Calculated properties

| compound | space group | functional | partial DOS of V 3d states at EF per eV and V atom | partial DOS of Cu 3d states at EF per eV and Cu atom |
|---|---|---|---|---|
| V2Cu | P21/m | DFT-r2SCAN | 0.75 | 0.12 |